crystal; symmetry; case; theory; work function [eV]
Zn3MgSc2; P4/mmm; (001) surface plane; r2SCAN; 3.42